* Bi2Ge3O9 in P63/m: PET-OMAD-S+D3(BJ) (machine-learned potential) volume of the unit cell (Z = 2) 403.2 Å³